Calculations on rocksalt scandium nitride [Fm$\bar{3}$m, #225] with TPSS yield a cell volume V of 91.89 Å³ and a number of formula units Z of 4.

With HSE06+D3, we obtain for InPSe2S2 [P1] a conventional cell volume (Z = 1) of 148.5 Å³.

Calculations on Cd$_2$Si$_2$PSbAs$_2$ [C2, #5] with mBEEF yield a volume of the unit cell (16 atoms) of 393.3 Å³.

With HSE06 hybrid DFT, we obtain for Ti$_3$FeRh$_2$ [P4/mmm, #123] a conventional cell volume (6 atoms) of 84.11 Å³.

Calculations on SnSi$_3$O$_8$ [Cmmm, #65] with DFT (PBEsol) yield a cell volume V (24 atoms) of 213.2 Å³ and a volume per atom of 8.883 Å³.

Calculations on Ba$_2$HfGeO$_6$ [P4/mmm, #123] with SevenNet-0 (machine-learned potential) yield a volume of the unit cell of 136.5 Å³ and a number of formula units Z of 1.

With EAM (force field), we obtain for CoPtAl2 [Fm-3m] a volume of the unit cell of 219.5 Å³ and a number of atoms in the cell of 16.

With r2SCAN meta-GGA, we obtain for Si$_8$BC$_6$N [Pmn2$_1$, #31] a unit cell volume (32 atoms) of 335.4 Å³.

With PET-OMAD-S (machine-learned potential), we obtain for TaTiV$_3$Cu [R3m, #160] a unit-cell volume (hexagonal axes) of 253.0 Å³ and a number of atoms in the cell of 18.

Calculations on LaMnNiSi$_2$ [P4/nmm, #129] with r2SCAN meta-GGA yield a unit cell volume of 174.0 Å³ and a number of formula units Z of 2.

With SevenNet-0 (machine-learned potential), we obtain for PbHfO$_3$ (lead hafnate) [Ima2, #46] a unit-cell volume of 313.7 Å³ and a number of formula units Z of 4.

Calculations on CuHf$_3$N$_4$ [Pm$\bar{3}$m, #221] with PET-MAD-S 1.6 (machine-learned potential) yield a volume of the conventional unit cell (8 atoms) of 89.10 Å³.